{"formula": "Mn3MgLi2O8", "sg": "#166", "xc": "PBE+U", "volume of the conventional unit cell (hexagonal axes, Z = 3) [Å³]": 431.3}